1. rhombohedral Gd2H4Te (R-3m, #166): r2SCAN electron mass (in the ab plane) 1.4 m_e, electron mass (along c) 5.6 m_e
2. tetragonal Sn3CaBa (P42/mmc, #131): r2SCAN resistivity times mean free path along worst axis 37.7 ×10⁻¹⁶ Ω m²
3. rhombohedral Np3PaTl4O12 (R-3, #148): r2SCAN+U energy above hull 31 meV/atom, density 9.83 g/cm³
4. tetragonal UBa2F8 (I4/mmm, #139): r2SCAN+U shifted to the HSE06 gap refractive index at 589 nm (across c) 1.48, refractive index at 589 nm (along c) 1.49
5. BaCaAsF (P4/nmm): BEEF-vdW lowest optical phonon at the zone centre (negative if imaginary) 31.79 cm⁻¹
6. tetragonal AlIn2P3 (I-4m2, #119): r2SCAN rms displacement along one axis at 298 K (In) 0.095 Å, rms displacement along one axis at 298 K (Al) 0.089 Å, rms displacement along one axis at 298 K (P) 0.088 Å
7. monoclinic Ba2SiTe4 (P21/m, #11): HSE06 calculated band gap 1.77 eV
8. SiSn (P3m1), +2.4% biaxial strain in the (10-10) plane: r2SCAN density of states within about 0.2 eV of the Fermi level 0.132 states/eV per atom, Drude plasma energy (mean over directions) 1.785 eV, resistivity times mean free path, ρλ (mean over directions) 90.02 10⁻¹⁶ Ω m², energy relative to the unstrained cell 10.58 meV/atom, mean in-plane stress, positive in tension 2.622 GPa
9. monoclinic Ga2Tl2S3Te (Pm, #6): r2SCAN mean electron effective mass 0.31 electron masses
10. monoclinic VGa2NiO6 (C2/c, #15): r2SCAN+U shear modulus 73.5 GPa, Young's modulus 194 GPa, Poisson ratio 0.32, density 5.37 g/cm³, hydrostatic bulk modulus 175 GPa, universal anisotropy index 0.37
11. orthorhombic Cu2CaO3 (Pmmn, #59), Co_Ca, sublattice concentration 1/8: PBEsol density of states within about 0.4 eV of the Fermi level 0.319 states/eV per atom, spin polarisation near the Fermi level -7.52 %, largest spin moment on one atom 2.423 μB
12. trigonal Rh2SrO6 (P-31m, #162), (11-20) face, 5.2 Å thick layer: r2SCAN+D3(BJ)-ATM largest spin moment on one atom 0.000 μB
13. C9H16N2O3 (P-1): r2SCAN+rVV10 electrons per atom (filled shells, N 2p) 3.2, band centre from the valence band top (filled shells, N 2p) -4.66 eV
14. Rb2AgCrSe4 (Fddd): r2SCAN+rVV10 volume 29.8 Å³ per atom
15. orthorhombic ordered Sn1.5Si1.5Pb (Amm2, #38), external pressure of 1 GPa: MACE-MPA-0 (machine-learned potential) lowest optical phonon at the zone centre (negative if imaginary) 22.41 cm⁻¹
16. orthorhombic ZnFe2Zr6 (Immm, #71): r2SCAN states at the Fermi level per eV per atom of its element (Zr 4d) 0.80, states at the Fermi level per eV per atom of its element (Fe 3d) 0.46, states at the Fermi level per eV per atom of its element (Zn 3d) 0.013
17. trigonal Cd3PCl3 (P-3m1, #164): r2SCAN+rVV10 shear modulus 13.3 GPa, Young's modulus 36.0 GPa, Poisson ratio 0.36, density 4.40 g/cm³, hydrostatic bulk modulus 41.7 GPa, universal anisotropy index 0.04 [expt.: Cd3PCl3 (trigonal, P-3): density = 4.4 g/cm³ (powder, measured density)]
18. BaSrCu4 (Immm): r2SCAN field gradient Vzz (Ba) -6.60 ×10²¹ V/m², field gradient's asymmetry (Ba) 0.12, quadrupole coupling size (Ba) 37.7 MHz, highest NQR line (Ba) 18.9 MHz, field gradient Vzz (Sr) -3.61 ×10²¹ V/m², field gradient's asymmetry (Sr) 0.11
19. monoclinic In2BaAs2 (P2/m, #10): r2SCAN+rVV10 elastic constant (C11) 75.5 GPa, elastic constant (C12) 39.2 GPa, elastic constant (C13) 21.2 GPa, elastic constant (C22) 94.2 GPa, elastic constant (C23) 12.6 GPa, elastic constant (C33) 105 GPa
20. Zn4SeS2Te (Pmm2): r2SCAN+rVV10 calculated band gap 1.68 eV
21. orthorhombic ordered Hg0.5Zn0.5S (Pmc21, #26): r2SCAN isochoric specific heat at 298 K 0.279 J/(g K)
22. rhombohedral Ba10N5IBr4 (R-3m, #166): r2SCAN+rVV10 formation energy -1.46 eV per atom
23. ThN(111)/Lu2Si2O7(110), lattice match 2: r2SCAN+rVV10 (remark: this method failed a lab check: work of separation) work of separation 1.19 J/m²
24. cubic Bi4Ag3Y3 (I-43d, #220): r2SCAN+rVV10 mean electron effective mass 0.35 electron masses
25. monoclinic Sn4HfSe10 (C2/m, #12): SG4 calculated gap between filled and empty levels 0.000 eV
26. VNi3AlGa (P4mm): PBEsol formation energy -0.40 eV per atom
27. monoclinic ZrCu2Se2S (C2/m, #12): r2SCAN calculated least direct gap 0.79 eV
28. Tl2MnZr2Se6 (C2/m): r2SCAN+rVV10 volume 27.2 Å³ per atom
29. Im-3m Ta(110) on Pnma SrGd2O4(100), fit 2: r2SCAN+rVV10 with HSE06 band edges (remark: this method failed a lab check: a barrier's change between two metals on one substrate; 4f levels left out) electron barrier 2.32 eV, hole barrier 2.76 eV
30. Y3Co2Ni (P4/mmm), (110) surface, 9.4 Å film: PBEsol net magnetic moment 0.03 μB per atom
31. tetragonal BiSnZr (P4/nmm, #129), (0 0 1) face, outermost layer Bi, subsurface Zr: r2SCAN+rVV10 surface energy 0.83 J/m²
32. trigonal S (P3221, #154), ε_[0001] = +0.75%, uniaxial: LDA (remark: doubtful: it relaxed to a cell whose proportions differ from the given one's by over 8%) lowest optical phonon at the zone centre (negative if imaginary) 10.50 cm⁻¹